We ran PBE0 on CuCd(SeO3)2 [P2_1/c, no. 14] (single point on the r2SCAN geometry) and found that its calculated direct band gap is 4.80 eV.
We ran r²SCAN+rVV10 on Na3Bi3US8 [R-3m, no. 166] and found that its calculated direct band gap is 1.06 eV and its calculated fundamental gap including spin–orbit effects is 0.40 eV.